Calculated properties

orthorhombic CuKS [#62] by r²SCAN+rVV10 -> bulk modulus 20 GPa
trigonal Cu2MgP2 [#164] by r2SCAN -> bulk modulus 94 GPa